DFT results

orthorhombic As1 P1 Sc3 (space group Pmmn)
functional: r2SCAN meta-GGA
unit-cell volume: 200.0 Å³
number of formula units Z: 2

Y2ScGaN4 (space group C2)
functional: MACE-MPA-0 (machine-learned potential)
volume of the unit cell (32 atoms): 417.5 Å³

hexagonal Al1 Ti1 W1 (space group P-6m2)
functional: PW91
conventional cell volume: 48.07 Å³
number of formula units Z: 1
volume per atom: 16.02 Å³

orthorhombic Hf1 O1 Pb2 S3 (space group Immm)
functional: HSE06 hybrid DFT
unit-cell volume: 310.9 Å³
number of formula units Z: 2

ilmenite-type ZnMnO3
functional: r²SCAN+U
unit-cell volume (hexagonal axes, Z = 6): 293.1 Å³
volume per atom: 9.770 Å³

monoclinic Al5 Ir1 (space group C2/m)
functional: MACE-MPA-0 (machine-learned potential)
unit cell volume: 181.0 Å³
number of formula units Z: 2
volume per atom: 15.08 Å³

orthorhombic Cr5 In1 V6 (space group Immm)
functional: r2SCAN meta-GGA
volume of the unit cell (24 atoms): 311.0 Å³

tetragonal Mg4 Ni1 Rh1 (space group I422)
functional: HSE06 hybrid DFT
cell volume V: 212.5 Å³
number of formula units Z: 2